Formula	Space group	Case	Method	Remark	Midgap formation energy [eV]
monoclinic LiPrO₂ (lithium praseodymium oxide)	P2₁/c, No. 14	Li on the Pr site, Δμ at the growth limit of lowest defect ΔH_f	r²SCAN with HSE06 band edges	further charges may be stable	0.04
tetragonal BaAl₂Te₄ (barium aluminum telluride)	P4/nbm, No. 125	La-for-Ba substitution, Δμ at the growth limit of lowest defect ΔH_f	r²SCAN+rVV10 with HSE06 band edges	further charges may be stable	-0.20